Calculated properties

Rh1 Sc1 Te1 (#216)
functional: r2SCAN
electron DOS mass mde: 1.7 m0
conduction-band effective DOS at 300 K: 5.3e+19 cm⁻³
energy separation between the two lowest conduction bands: 0.53 eV
effective mass of a hole (m*h): 0.31 m0
mh* (DOS): 0.96 m0
300 K effective density of valence-band states NV: 2.4e+19 cm⁻³